At the DFT-PBEsol level, LaCuBi2 (space group P4/nmm) shows a volume of the conventional unit cell (Z = 2) of 205.5 Å³. According to DFT-r2SCAN, AgHgAuS2 (space group C2/c) has a volume of the conventional unit cell of 479.6 Å³ and a number of formula units Z of 4. At the DFT-PBEsol level, PbRhF6 (space group R-3m) shows a volume of the conventional unit cell (hexagonal axes, Z = 3) of 316.5 Å³. According to PET-MAD-S 1.6 (machine-learned potential), LaZnGa (space group P63mc) has a volume of the conventional unit cell of 139.7 Å³ and a number of atoms in the cell of 6.